Calculated properties

| crystal | space group | case | method | remark | result |
|---|---|---|---|---|---|
| tetragonal LaTi₂Zn | P4/mmm | - | MS-PBEl | - | formation energy from the elements 0.09 eV atom⁻¹ |
| monoclinic TeS₂ (tellurium disulfide) | C2 | hole transport | r2SCAN with spin–orbit coupling | - | (S²σ/τ)_max at T = 300 K 16 ×10¹⁰ W/(m K² s); (S²σ/τ)_max at T = 600 K 37 ×10¹⁰ W/(m K² s); (S²σ/τ)_max at T = 900 K 61 ×10¹⁰ W/(m K² s) |
| Ir3Si2 | P-3m1 | - | r²SCAN | - | resistivity–mean free path product along the worst axis 15.8 ×10⁻¹⁶ Ω m² |
| monoclinic Ag₂TiO₃ (silver metatitanate) | C2/c | - | r2SCAN with spin–orbit coupling | - | intrinsic carrier concentration at 900 K 2e+16 cm^-3 |
| orthorhombic CaIn₂SnBi₂ | Pmc2₁ | - | r2SCAN+rVV10 | - | spectral reflectance R(λ) at 450 nm 67 %; spectral reflectance R(λ) at 550 nm 67 %; spectral reflectance R(λ) at 633 nm 67 %; spectral reflectance R(λ) at 650 nm 67 % |
| Sr2GeO4 | Fddd | electrons | r2SCAN with spin–orbit coupling | - | Seebeck coefficient α for a doping density of 1e+18/cm³ at 900 K -523 μV K⁻¹; Seebeck coefficient α for a doping density of 1e+19/cm³ at 900 K -326 μV K⁻¹; Seebeck coefficient α for a doping density of 1e+20/cm³ at 900 K -147 μV K⁻¹ |
| hexagonal SrCa₅Cd₃ | P6₃/mcm | - | r²SCAN | - | formation energy from the elements -0.21 eV atom⁻¹ |
| YCu2Sn | Fm-3m | - | PBEsol | - | mean atomic volume 17.5 Å³ per atom |
| trigonal Rb₂PdC₂ | P-3m1 | electrons as charge carriers | r2SCAN with spin–orbit coupling | - | (S²σ/τ)_max at T = 300 K 11 ×10¹⁰ W/(m K² s); (S²σ/τ)_max at T = 600 K 28 ×10¹⁰ W/(m K² s); (S²σ/τ)_max at T = 900 K 44 ×10¹⁰ W/(m K² s) |
| monoclinic SrCa₃Ti₄O₁₂ | Pm | at a temperature of 300 K | r²SCAN | - | C_V/V 2.87 MJ/(m³ K); third-order force as a percentage of the second-order force for classical thermal displacements 14 |
| cubic Ba₃BiO | Pm-3m | - | r2SCAN+rVV10 | - | absorptive part of the interband relative permittivity at 3 eV 10; absorptive part of the interband relative permittivity at 5 eV 3.9 |
| hexagonal Sr₄Mg₃ | P6/mmm | - | r²SCAN | - | electric field gradient (EFG) V_zz at magnesium nuclei -0.63 ×10²¹ V/m²; EFG asymmetry (Mg) 0.61; Mg quadrupolar coupling magnitude 3.04 MHz; frequency of the uppermost Mg NQR line 0.856 MHz |
| monoclinic Ba₂NpCmO₆ | C2/m | 237Np Mössbauer spectrum | r²SCAN | - | Np Mössbauer isomer shift with respect to NpAl₂ -37 mm/s |
| orthorhombic GdUTe₆ | Amm2 | - | r2SCAN+rVV10 | - | crystal density 7.90 g/cm³; energy relative to the most stable decomposition products -5 meV/atom; cohesive energy per atom 4.12 eV atom⁻¹; electronic density of states at the Fermi level N(E_F) 0.34 per eV per atom |
| Ca3Ta2O8 | C2/c | - | r²SCAN | - | hole Fröhlich parameter α_h 6.52; average longitudinal optical (LO) phonon energy 71 meV |
| orthorhombic Ti₃TaRh₄ | Pmma | - | r²SCAN | - | unscreened Drude ħω_p 4.07 eV; minimum unscreened plasma energy over polarizations 3.60 eV; ħω of the lowest plasmon 10.09 eV; plasmonic figure of merit −ε′/ε″ at 633 nm 0.05; percentage of solar radiation absorbed by an opaque slab 40 %; luminous transmittance of a 10 nm thick film 23 % |
| hexagonal CHF₃ | P6₃ | at p = 8 GPa | rVV10 | doubtful: two programs disagree under rVV10 | electron band mass 3.12 m0 |
| hexagonal LaIr₂P | P6₂22 | - | r²SCAN | - | absorptive part of the interband relative permittivity at 0.5 eV 16; absorptive part of the interband relative permittivity at 0.75 eV 13; absorptive part of the interband relative permittivity at 1 eV 19; absorptive part of the interband relative permittivity at 1.25 eV 21; absorptive part of the interband relative permittivity at 1.5 eV 20; absorptive part of the interband relative permittivity at 2 eV 25 |
| monoclinic OsS₂I₁₂ | C2/m | - | r2SCAN+rVV10 | - | maximum site-projected spin moment 1.353 Bohr magnetons |
| tetragonal BaRhPdSb₂ | P4/nmm | - | r²SCAN | - | electric field gradient (EFG) V_zz at barium nuclei 0.38 ×10²¹ V/m²; EFG asymmetry (Ba) 0.00; Ba quadrupolar coupling magnitude 2.17 MHz; frequency of the uppermost Ba NQR line 1.08 MHz; electric field gradient (EFG) V_zz at rhodium nuclei 0.55 ×10²¹ V/m²; EFG asymmetry (Rh) 0.00 |
| rhombohedral NdSmO₃ | R-3 | - | HSE06+D3 | - | mean atomic volume 15.8 Å³ per atom |
| trigonal Sc₂CH₂ | P-3m1 | using the Sc₂CF₂ cell parameters | r2SCAN+D3(BJ) | - | wavenumber of the lowest-lying optical phonon at the Brillouin zone centre (negative if imaginary) 197.0 cm-1 |
| orthorhombic TlCoUS₃ | Cmcm | at a temperature of 300 K | r²SCAN | - | phonon frequency below which 50% of the heat is carried 68 cm-1; phonon frequency below which 90% of the heat is carried 117 cm-1 |
| anatase-type ZrO2 | I41/amd | - | r²SCAN | - | n(Zr 4d) per atom summed over filled states 1.7; VBM-referenced center of mass of the occupied Zr 4d partial DOS -2.68 eV; n(O 2p) per atom summed over filled states 4.9; VBM-referenced center of mass of the occupied O 2p partial DOS -1.68 eV |
| monoclinic La₄SiSbS₂ | P2/m | - | r2SCAN+rVV10 | - | absorptive part of the interband relative permittivity at 0.5 eV 2.0; absorptive part of the interband relative permittivity at 0.75 eV 2.5; absorptive part of the interband relative permittivity at 1 eV 5.7; absorptive part of the interband relative permittivity at 1.25 eV 8.3; absorptive part of the interband relative permittivity at 1.5 eV 9.1; absorptive part of the interband relative permittivity at 2 eV 6.3 |
| BaNbF7 | P21/m | holes | HSE06 with spin–orbit coupling | The holes are so heavy that they may hop rather than move in bands, which the calculation assumes | Seebeck coefficient α for a doping density of 1e+18/cm³ at 900 K 872 μV K⁻¹; Seebeck coefficient α for a doping density of 1e+19/cm³ at 900 K 674 μV K⁻¹; Seebeck coefficient α for a doping density of 1e+20/cm³ at 900 K 475 μV K⁻¹; Seebeck coefficient α for a doping density of 1e+21/cm³ at 900 K 277 μV K⁻¹ |
| Hf3Ru4In | R-3m | - | r²SCAN | - | stiffness matrix element C11 331 GPa; stiffness matrix element C12 136 GPa; stiffness matrix element C13 147 GPa; stiffness matrix element C33 323 GPa; stiffness matrix element C44 104 GPa; stiffness matrix element C14 10.1 GPa |
| tetragonal CaRuPtSi₂ | I-4m2 | - | PBEsol | - | bulk elastic modulus 142 GPa |
| Sr3Co2O6 | I4/mmm | - | PBEsol | - | formation energy from the elements -2.05 eV atom⁻¹ |
| orthorhombic Na₂CdBr₂Cl₂ | Cmmm | - | r2SCAN+rVV10 | - | electron effective mass along c 0.35 m0; electron effective mass along the a axis 0.36 m0; effective electron mass in the b direction 0.48 m0 |
| Si(100) [Fd-3m]/As₂Te₃(001) [C2/m] heterojunction | - | - | r2SCAN+rVV10 with HSE06 band edges | - | valence band offset ΔE_v (positive if lower in As₂Te₃) -0.27 eV; conduction band offset ΔE_c (positive if lower in As₂Te₃) 0.18 eV |
| monoclinic SiSeS | P2₁/c | - | r2SCAN+rVV10 | - | phononic thermal conductivity κ_ph parallel to the crystallographic a axis at 300 K from the BTE at the r2SCAN level 1.26 W/m-K; r2SCAN lattice thermal conductivity κ_L in the b direction at 300 K from the phonon Boltzmann equation 2.96 W/m-K; lattice contribution to the c-axis thermal conductivity at 300 K from Boltzmann transport theory at the r2SCAN level 5.96 W/m-K; mean free path above which phonons carry half of the heat at 300 K (Boltzmann transport, r²SCAN) 20.9 nm; isotopically pure average lattice thermal conductivity at 300 K (r2SCAN, BTE) 3.36 W/m-K; Γ_4ph/Γ_total of heat-carrying phonons at 300 K (r2SCAN, BTE) 14.0 % |